DFT results

Calculations on ScHf3Ni2 in Pmc21 with r2SCAN yield a states at the Fermi level per eV per atom of its element (Sc 3d) of 0.50, a states at the Fermi level per eV per atom of its element (Hf 5d) of 0.50 and a states at the Fermi level per eV per atom of its element (Ni 3d) of 0.22.
Calculations on RhMo₄Zr₉ in #194 with r2SCAN yield a states at the Fermi level per eV per atom of its element (Zr 4d) of 0.80, a states at the Fermi level per eV per atom of its element (Mo 4d) of 0.71 and a states at the Fermi level per eV per atom of its element (Rh 4d) of 0.29.
With r2SCAN, we obtain for ScAg5Zn2 in Amm2 a states at the Fermi level per eV per atom of its element (Sc 3d) of 2.14, a states at the Fermi level per eV per atom of its element (Ag 4d) of 0.078 and a states at the Fermi level per eV per atom of its element (Zn 3d) of 0.010.
With r2SCAN, we obtain for Pd₇La₃Ge₂ in #139 a states at the Fermi level per eV per atom of its element (La 5d) of 0.64, a states at the Fermi level per eV per atom of its element (La 4f) of 0.066, a states at the Fermi level per eV per atom of its element (Pd 4d) of 0.23, a states at the Fermi level per eV per atom of its element (Ge 4s) of 0.029 and a states at the Fermi level per eV per atom of its element (Ge 4p) of 0.64.
Calculations on Al₅ZrY₄ in #123 with r2SCAN yield a states at the Fermi level per eV per atom of its element (Y 4d) of 0.37, a states at the Fermi level per eV per atom of its element (Zr 4d) of 1.04 and a states at the Fermi level per eV per atom of its element (Al 3p) of 0.14.
Calculations on Zn₃La₂ in #63 with r2SCAN yield a states at the Fermi level per eV per atom of its element (La 5d) of 1.43, a states at the Fermi level per eV per atom of its element (La 4f) of 0.15 and a states at the Fermi level per eV per atom of its element (Zn 3d) of 0.012.
Calculations on PdNi₂Hf₂ in #127 with r2SCAN yield a states at the Fermi level per eV per atom of its element (Hf 5d) of 0.81, a states at the Fermi level per eV per atom of its element (Ni 3d) of 0.32 and a states at the Fermi level per eV per atom of its element (Pd 4d) of 0.12.
Calculations on InZnNiZr in #216 with r2SCAN yield a states at the Fermi level per eV per atom of its element (Zr 4d) of 0.61, a states at the Fermi level per eV per atom of its element (Ni 3d) of 0.42, a states at the Fermi level per eV per atom of its element (Zn 3d) of 0.007, a states at the Fermi level per eV per atom of its element (In 5s) of 0.017 and a states at the Fermi level per eV per atom of its element (In 5p) of 0.19.
With r2SCAN, we obtain for Ga₂Sc₆ON in #225 a states at the Fermi level per eV per atom of its element (Sc 3d) of 0.83, a states at the Fermi level per eV per atom of its element (Ga 4s) of 0.00, a states at the Fermi level per eV per atom of its element (Ga 4p) of 0.009, a states at the Fermi level per eV per atom of its element (O 2p) of 0.033 and a states at the Fermi level per eV per atom of its element (N 2p) of 0.019.
With r2SCAN, we obtain for TiVAl6 in P4/mmm a states at the Fermi level per eV per atom of its element (Ti 3d) of 0.80, a states at the Fermi level per eV per atom of its element (V 3d) of 1.23 and a states at the Fermi level per eV per atom of its element (Al 3p) of 0.15.
Calculations on Ba2Pd4Sn3Sb in P-4m2 with r2SCAN yield a states at the Fermi level per eV per atom of its element (Ba 5d) of 0.54, a states at the Fermi level per eV per atom of its element (Pd 4d) of 0.27, a states at the Fermi level per eV per atom of its element (Sn 5s) of 0.056, a states at the Fermi level per eV per atom of its element (Sn 5p) of 0.74, a states at the Fermi level per eV per atom of its element (Sb 5s) of 0.031 and a states at the Fermi level per eV per atom of its element (Sb 5p) of 0.40.
With r2SCAN, we obtain for NiZr₃Si₃ in #12 a states at the Fermi level per eV per atom of its element (Zr 4d) of 0.70, a states at the Fermi level per eV per atom of its element (Ni 3d) of 0.45 and a states at the Fermi level per eV per atom of its element (Si 3p) of 0.10.
Calculations on Al₄Ni₃ in #230 with r2SCAN yield a states at the Fermi level per eV per atom of its element (Ni 3d) of 0.38 and a states at the Fermi level per eV per atom of its element (Al 3p) of 0.22.
With r2SCAN, we obtain for ScMg2Zr in P4mm a states at the Fermi level per eV per atom of its element (Sc 3d) of 0.49 and a states at the Fermi level per eV per atom of its element (Zr 4d) of 0.44.
Calculations on dichromium carbide in #162 with r2SCAN yield a states at the Fermi level per eV per atom of its element (Cr 3d) of 0.36 and a states at the Fermi level per eV per atom of its element (C 2p) of 0.054.
Calculations on InZn₂Mg in #38 with r2SCAN yield a states at the Fermi level per eV per atom of its element (Zn 3d) of 0.007, a states at the Fermi level per eV per atom of its element (In 5s) of 0.097 and a states at the Fermi level per eV per atom of its element (In 5p) of 0.34.